Ca2Sb2O7 (P3_121, No. 152)
functional: r2SCAN
unit cell volume: 836.2 Å³
number of atoms in the cell: 66